DFT results

Q: What does r2SCAN give for the tungsten antimonide W<sub>2</sub>Sb<sub>3</sub> (#12)?
A: The unit cell volume is 429.0 Å³ and the number of formula units Z is 4.

Q: What does PBEsol give for K<sub>3</sub>ClBr<sub>2</sub> (#164)?
A: The unit cell volume (6 atoms) is 201.4 Å³.

Q: What does PBE give for Nb2Ni2RuSi4 (Cmce)?
A: The volume of the unit cell (Z = 4) is 485.6 Å³ and the volume per atom is 13.49 Å³.

Task: estimate the PBEsol result for the aluminum tin telluride AlSnTe<sub>2</sub> (#123).
Answer: unit cell volume (Z = 1) 111.6 Å³ and volume per atom 27.91 Å³

Task: estimate the PBE result for KPS<sub>3</sub> (#12).
Answer: unit cell volume 577.6 Å³ and number of formula units Z 4

Q: What does r2SCAN give for Cd<sub>2</sub>Zn<sub>4</sub>S<sub>3</sub>Te<sub>3</sub> (#156)?
A: The cell volume V is 310.9 Å³ and the number of atoms in the cell is 12.

Q: What does PBE give for rock-salt HfB (#225)?
A: The conventional cell volume is 112.9 Å³ and the number of formula units Z is 4.

Task: estimate the r2SCAN result for zinc-blende AlP (F-43m).
Answer: volume of the unit cell (8 atoms) 163.9 Å³